DFT results

compound & space group & method & remark & result \\
\hline
CaMgMnN₂ & P3m1 & HSE06 & - & theoretical smallest direct band-gap energy Eg,dir 2.47 eV \\
Cs₂KBP₂ & C2/m & HSE06 & - & theoretical smallest direct band-gap energy Eg,dir 2.58 eV; theoretical SOC-corrected band gap 2.58 eV \\
Sr₁₆ErSc₁₅O₄₀ & Cm & HSE06 & 4f levels left out & theoretical smallest direct band-gap energy Eg,dir 5.44 eV; theoretical SOC-corrected band gap 5.34 eV \\
C₁₆H₁₆N₆O₈ & C2 & HSE06 & - & theoretical smallest direct band-gap energy Eg,dir 4.23 eV; theoretical SOC-corrected band gap 4.23 eV \\
NaAg2YF6 & C2/m & HSE06 & - & theoretical smallest direct band-gap energy Eg,dir 4.49 eV; theoretical SOC-corrected band gap 4.26 eV; theoretical min. direct gap (incl. SOC) 4.39 eV \\
BeCN₂ & I-42d & GW (G₀W₀@r²SCAN) & - & theoretical smallest direct band-gap energy Eg,dir 7.32 eV; quasiparticle residue at the top of the valence band 0.81; quasiparticle weight at the conduction band minimum 0.83 \\
Ba₃Hf₂S₇ & I4/mmm & HSE06 & - & theoretical smallest direct band-gap energy Eg,dir 1.82 eV; theoretical SOC-corrected band gap 1.49 eV; theoretical min. direct gap (incl. SOC) 1.72 eV \\
MoSeI & F-43m & HSE06 & - & theoretical smallest direct band-gap energy Eg,dir 1.87 eV; theoretical SOC-corrected band gap 1.70 eV \\
CsNaAgF₆ & C2 & HSE06 & - & theoretical smallest direct band-gap energy Eg,dir 2.24 eV \\
C₁₆H₃₄N₆O₄S₂ & P-1 & HSE06 & - & theoretical smallest direct band-gap energy Eg,dir 4.16 eV; theoretical SOC-corrected band gap 4.16 eV \\
Ag2MgTiSe4 & I-4 & HSE06 & - & theoretical smallest direct band-gap energy Eg,dir 2.40 eV; theoretical SOC-corrected band gap 2.01 eV \\
Y₄C₃ & I-43d & HSE06 & - & theoretical smallest direct band-gap energy Eg,dir 1.14 eV; theoretical SOC-corrected band gap 1.13 eV \\